Compound  Symmetry  Case  Method  Remark  Result  experimental value
Al2BiSb (101)  I-42d  top layer half a layer of Bi, then Al, from the bulk band edges  HSE  -  surface ionization potential (IP) 4.64 eV  -
tetragonal CsAuCl3 perovskite  I4/mmm  -  HSE  -  calculated bandgap 0.98 eV  -
CuAuSeS3  P21/m  -  r²SCAN  -  stiffness coefficient c46 8.1 GPa  -
Rh2PtB2  Cc  -  r²SCAN  -  ρλ figure of merit along the worst transport axis 22.8 ×10⁻¹⁶ Ω m²  -
Ni2AsS2  P63/mmc  -  r2SCAN+rVV10  -  mean Bader charge on nickel atoms 0.42 e; mean Bader charge on arsenic atoms 0.06 e; mean Bader charge on sulfur atoms -0.45 e  -
SrIn2Se4  Cccm  -  r2SCAN+rVV10  -  electric field gradient V_zz at Sr -2.19 ×10²¹ V/m²; Sr-site field-gradient asymmetry parameter 0.81; absolute value of the nuclear quadrupole coupling constant of strontium 16.1 MHz; highest pure quadrupole resonance frequency of strontium 2.54 MHz; electric field gradient V_zz at In -7.24 ×10²¹ V/m²; In-site field-gradient asymmetry parameter 0.64  -
Rh2ZnAl  Fm-3m  +2% [001] uniaxial strain  LDA  -  lowest optical phonon frequency at Γ (imaginary shown as negative) 189.9 cm⁻¹  -
MoNi2Pt6  C2/m  -  r²SCAN  -  density of states at the Fermi level with spin-orbit coupling 0.84 per eV per atom  -
Ta3O7F  Cmmm  -  r²SCAN  -  mean Bader charge on tantalum atoms 3.08 e; mean Bader charge on oxygen atoms -1.22 e; mean Bader charge on fluorine atoms -0.73 e  -
MnCo2Sn3  Cmmm  -  r²SCAN  -  density of electronic states at ε_F 0.32 per eV per atom  -
TiSn3Se8  P2/m  +3.6% [100] uniaxial strain  r2SCAN+D3(BJ)  -  atomic volume 25.6 Å3/atom  -
ordered Ba2SiTe2.5Se1.5  P1  -  r2SCAN+rVV10  -  hydrogenic donor binding energy 118.6 meV; effective donor Bohr radius a_D 4.89 angstrom; total (electronic + ionic) dielectric constant ε_0 for screening of a point charge 12.3  -
AgCu4NiSn2  Pmm2  -  MS1  -  DOS near E_F (about ±0.2 eV) 0.355 states/eV per atom  -
Sr2CdRuO6  C2/m  -  r²SCAN  -  density of electronic states at ε_F 0.56 per eV per atom  -
Y3Fe4GaO12  I-42d  -  r2SCAN+U  -  VB effective density of states at room temperature 1.6e+20 per cm³; E(VB) − E(VB−1) in the spin channel of the valence-band maximum 0.00 eV; separation of the valence-band edges of the two spin channels 0.07 eV  -
ZrSnS4  P-3m1  2/2 superlattice  rev-vdW-DF2  -  atomic volume 22.7 Å3/atom  -
Sr3Ta4O12F2  R-3m  -  r²SCAN  has imaginary modes  electronic dielectric constant 4.17; refractive index 2.04; Δn 0.062; reflectance R (hν < E_g) 0.118; electronic polarizability α_e 36.2 Å³ per formula unit; frequency of the highest polar LO mode 755 cm⁻¹  -
Ti4Rh5Pt4  I4/m  -  r²SCAN  -  nearest-neighbour Ti–Rh distance 2.58 angstrom; nearest-neighbour Ti–Pt distance 2.66 angstrom  -
BaCaHg2F8  I-4m2  -  r²SCAN  -  conduction-band effective mass 0.57 m_0  -
ordered Ta0.625Nb0.375  P4/mmm  -  SOGGA  -  ΔH_f 0.00 eV per atom  -
LaY2Pt9  R-3m  -  r²SCAN  -  atomic volume 18.6 Å3/atom  -
Zn2OS  I-42d  -  r²SCAN  -  m* of holes parallel to the (001) plane 2.3 m_0; hole effective mass along the c axis 0.68 m_0  -
GaAl4N5  R3m  -  GGA-PBEsol  -  atomic volume 10.7 Å3/atom  -
Rb3Y3PuO8  R-3m  -  r2SCAN+U  -  electric field gradient V_zz at Rb -10.4 ×10²¹ V/m²; Rb-site field-gradient asymmetry parameter 0.43; absolute value of the nuclear quadrupole coupling constant of rubidium 33.6 MHz; highest pure quadrupole resonance frequency of rubidium 17.3 MHz; electric field gradient V_zz at Y 10.3 ×10²¹ V/m²; Y-site field-gradient asymmetry parameter 0.04  -
LaFeTeO6  P-31c  -  HSE  -  atomic volume 13.5 Å3/atom  -
NiInTiSe3  P21/m  -  r²SCAN  -  electric field gradient V_zz at Ni -3.59 ×10²¹ V/m²; Ni-site field-gradient asymmetry parameter 0.75; absolute value of the nuclear quadrupole coupling constant of nickel 14.1 MHz; highest pure quadrupole resonance frequency of nickel 7.66 MHz; electric field gradient V_zz at In 4.50 ×10²¹ V/m²; In-site field-gradient asymmetry parameter 0.27  -
AgCu3In4Te8  P1  -  r2SCAN and r2SCAN+rVV10  -  static ε_r 13.7  -
Na2HfTeO6  R-3  -  GGA-PBEsol  -  lowest optical phonon frequency at Γ (imaginary shown as negative) 79.88 cm⁻¹; average electronic part of the relative permittivity 4.076; isotropically averaged refractive index n(λ → ∞) 2.019; refractive index difference n_e − n_o 0.009  -
PbSe  Cmcm  -  r2SCAN+rVV10 and r2SCAN  -  dominant Raman mode frequency 144 cm⁻¹; percentage of the total Raman spectral area in the strongest line 84; scattering efficiency of the strongest Raman line 40000 ×10⁻⁹ per cm per sr; total Raman scattering efficiency 47000 ×10⁻⁹ per cm per sr; mean optical dielectric constant 15.14  PbSe (cubic, Fm-3m): electronic permittivity 24
Mn2FeGe3  Cmmm  -  r²SCAN  metallic, and in good metals electrons carry most of the heat  electronic contribution to the thermal conductivity (WF law, PBEsol, 300 K) 61 W/m-K; Pugh ratio (K/G) 1.54; longitudinal sound velocity v_L 5.79 km/s; v_t 3.41 km/s; mean acoustic wave velocity 3.78 km/s; Debye temperature T_D 458 K; amorphous limit of the lattice thermal conductivity 1.2 W/m-K  -
MgFeB4  Pbam  -  r²SCAN  -  stiffness coefficient c11 471 GPa; stiffness coefficient c12 139 GPa; stiffness coefficient c13 65.7 GPa; stiffness coefficient c22 468 GPa; stiffness coefficient c23 69.8 GPa; stiffness coefficient c33 394 GPa  -
HfN (hafnium nitride)  P63/mmc  spin-paired calculation  r²SCAN  -  ΔH_f -1.95 eV per atom  HfN (Fm-3m): formation enthalpy -373.6 kJ/mol (298.15 K)